First-principles data

Compound & Space group & Case & Functional & Number of unpaired spins in charge state +2 & Number of unpaired spins in charge state -1 & Number of unpaired spins in charge state -2 \\
\hline
Mg₂HgSe₃ & Cc & V_{Hg} center & r2SCAN+rVV10 with HSE06 band edges & 0.00 & 1 & 0.00 \\